Task: estimate the r²SCAN+U result for Fe₂PdO₅ [No. 15] (at 300 K).
Answer: cubic anharmonicity of the forces at classical thermal amplitudes as a percentage of the harmonic term 14, percent of heat-carrying phonon scattering due to four-phonon processes 6 and percentage contribution of tunneling to thermal conductivity 4

Q: What does DFT (r2SCAN) give for TaMnCoAl [No. 216] (at 600 K)?
A: The cubic anharmonicity of the forces at classical thermal amplitudes as a percentage of the harmonic term is 13, the percent of heat-carrying phonon scattering due to four-phonon processes is 3 and the percentage contribution of tunneling to thermal conductivity is 1.